First-principles data

Within Boltzmann equation in PET-MAD, on a structure that the potential relaxed and DFT didn't, ZnSnN2 (Pmc21) (temperature: 300) is found to have a κ$_{C}$/(κ$_{P}$ + κ$_{C}$) at 300 K (phonon BTE, ML potential) of 0.16 %, a fraction of the scattering of heat-carrying phonons arising from four-phonon (4ph) processes at 300 K in a Boltzmann transport calculation with a machine learning interatomic potential (MLIP) of 5.5 %, a thermal-conductivity-weighted median phonon mean free path at 300 K from the BTE with a machine-learning interatomic potential of 271.7 nm, a 300 K lattice thermal conductivity (LTC) along a from the Peierls–Boltzmann equation using a machine-learned potential of 61.52 W/m·K, a lattice thermal conductivity along the b axis at 300 K from the Boltzmann transport equation with a machine-learning potential of 48.87 W/m·K and a κ$_{ph}$ ∥ c (300 K, BTE, ML potential) of 55.19 W/m·K.

SrZn$_{2}$O$_{3}$ (#19) (temperature: 300) was studied in Boltzmann equation in PET-MAD, on a structure that the potential relaxed and DFT didn't, where its κ$_{C}$/(κ$_{P}$ + κ$_{C}$) at 300 K (phonon BTE, ML potential) equals 29.00 %, its fraction of the scattering of heat-carrying phonons arising from four-phonon (4ph) processes at 300 K in a Boltzmann transport calculation with a machine learning interatomic potential (MLIP) equals 11.0 %, its thermal-conductivity-weighted median phonon mean free path at 300 K from the BTE with a machine-learning interatomic potential equals 6.2 nm, its 300 K lattice thermal conductivity (LTC) along a from the Peierls–Boltzmann equation using a machine-learned potential equals 2.20 W/m·K, its lattice thermal conductivity along the b axis at 300 K from the Boltzmann transport equation with a machine-learning potential equals 1.27 W/m·K and its κ$_{ph}$ ∥ c (300 K, BTE, ML potential) equals 1.27 W/m·K.

Within Boltzmann equation in PET-MAD, on a structure that the potential relaxed and DFT didn't, ScGe$_{2}$SbTe$_{6}$ (#146) (temperature: 300) is found to have a κ$_{C}$/(κ$_{P}$ + κ$_{C}$) at 300 K (phonon BTE, ML potential) of 2.00 %, a fraction of the scattering of heat-carrying phonons arising from four-phonon (4ph) processes at 300 K in a Boltzmann transport calculation with a machine learning interatomic potential (MLIP) of 6.0 %, a thermal-conductivity-weighted median phonon mean free path at 300 K from the BTE with a machine-learning interatomic potential of 56.5 nm, a 300 K lattice thermal conductivity (LTC) along a from the Peierls–Boltzmann equation using a machine-learned potential of 4.44 W/m·K, a lattice thermal conductivity along the b axis at 300 K from the Boltzmann transport equation with a machine-learning potential of 4.44 W/m·K and a κ$_{ph}$ ∥ c (300 K, BTE, ML potential) of 0.66 W/m·K.

Ga$_{2}$BiP (#122) (temperature: 300) was studied in Boltzmann equation in PET-MAD, on a structure that the potential relaxed and DFT didn't, where its κ$_{C}$/(κ$_{P}$ + κ$_{C}$) at 300 K (phonon BTE, ML potential) equals 1.00 %, its fraction of the scattering of heat-carrying phonons arising from four-phonon (4ph) processes at 300 K in a Boltzmann transport calculation with a machine learning interatomic potential (MLIP) equals 12.0 %, its thermal-conductivity-weighted median phonon mean free path at 300 K from the BTE with a machine-learning interatomic potential equals 206.3 nm, its 300 K lattice thermal conductivity (LTC) along a from the Peierls–Boltzmann equation using a machine-learned potential equals 11.61 W/m·K, its lattice thermal conductivity along the b axis at 300 K from the Boltzmann transport equation with a machine-learning potential equals 11.61 W/m·K and its κ$_{ph}$ ∥ c (300 K, BTE, ML potential) equals 9.08 W/m·K.